When the crystalline Hf3TaC4/HfO2 interface, with 7 O/nm² at the interface is calculated with r2SCAN with HSE06 band edges (remark: a learned potential made the glass; doubtful), the Schottky barrier to the valence band is 4.456 eV.

When the CoV/ZrO2 interface is calculated with r2SCAN with HSE06 band edges (remark: a learned potential made the glass; doubtful), the Schottky barrier to the valence band is 3.797 eV.

When the crystalline Mo3ZrN4/Al2O3 interface, with 2 O/nm² at the interface is calculated with r2SCAN with HSE06 band edges (remark: a learned potential made the glass; doubtful), the Schottky barrier to the valence band is 3.77 eV.

We ran r2SCAN with hybrid band edges on the GexSi1−xO2 (x = 0.7)–1L WSe2 interface (remark: a learned potential made the glass; this method failed its lab check) and found that its valence band offset (hole barrier) is 4.999 eV.

When the Si0.7Al0.3O1.85–4H-SiC interface is calculated with r2SCAN with hybrid band edges (remark: a learned potential made the glass), the valence band offset (hole barrier) is 3.39 eV.

When the crystalline Mo3Mg/ZrO2 interface, with 7 O/nm² at the interface is calculated with r2SCAN with HSE06 band edges (remark: a learned potential made the glass; doubtful), the Schottky barrier to the valence band is 3.982 eV.

We ran r2SCAN with HSE06 band edges on the largely disordered NbNi/ZrO2 interface (remark: a learned potential made the glass; doubtful) and found that its Schottky barrier to the valence band is 3.98 eV.

When the Al0.5Si0.5O1.27N0.32–GaN interface is calculated with r2SCAN with hybrid band edges (remark: a learned potential made the glass), the valence band offset (hole barrier) is 0.653 eV.